1. chalcopyrite InGaAs₂: r²SCAN+rVV10 specific heat at 300 K 0.282 J/(g K)